* TaNb2Rh5 in Pbam: DFT-r2SCAN unscreened free-electron (Drude) plasma energy 3.42 eV, smallest principal value of unscreened ħω_p 3.04 eV, lowest plasmon frequency 10.68 eV, α$_s$ (opaque sample) 38 %, luminous transmittance T$_{lum}$ for a 10 nm thin film 14 %, width of the hyperbolic region 0.00 eV
* FeZnSb2 in P-3m1: DFT-r2SCAN average Bader volume per Fe atom 13.3 Å3, average Bader volume per Zn atom 15.1 Å3, average Bader volume per Sb atom 27.1 Å3
* Cu2Mn3TiS8 in R-3m: DFT-r2SCAN bulk resistivity times mean free path along the axis where the product is largest 45.5 ×10⁻¹⁶ Ω m², degree of transport spin polarisation 100 %
* tetragonal HfPd$_6$In in P4/mmm: DFT-r2SCAN volume 15.9 A^3/atom
* orthorhombic AlBNP in Pmc2$_1$, +1.5% biaxial strain in the (100) plane: SCAN+rVV10 E$_{strain}$ 5.828 meV atom⁻¹, mean in-plane stress σ$_∥$ (positive = tensile) 5.546 GPa
* ZnSnO3 in Pnma: DFT-r2SCAN electron effective mass m* 0.22 mₑ
* rhombohedral Tm$_6$ReO$_{12}$ in R$\bar{3}$: DFT-r2SCAN compression modulus 168 GPa
* tetragonal B2 C2 Er1 in P4/mbm, p-type conduction: DFT-HSE06 Seebeck coefficient at 300 K and a carrier concentration of 1e+18 cm⁻³ -5 uV/K, Seebeck coefficient at 300 K and a carrier concentration of 1e+19 cm⁻³ -5 uV/K, Seebeck coefficient at 300 K and a carrier concentration of 1e+20 cm⁻³ -5 uV/K, Seebeck coefficient at 300 K and a carrier concentration of 1e+21 cm⁻³ -6 uV/K
* monoclinic ZnCd$_5$Se$_3$TeS$_2$ in Pm: PET-MAD-S 1.6 (machine-learned potential) compression modulus 51 GPa
* SrCuSb2 in P4/nmm, 121Sb Mössbauer spectrum: r2SCAN+rVV10 mean IS (vs. InSb) -0.29 mm/s
* Si64F in P-43m: DFT-r2SCAN compression modulus 97 GPa
* BaIn2Ge2 in P-3m1, (11-21) surface: r2SCAN+rVV10 surface energy 0.75 J m-2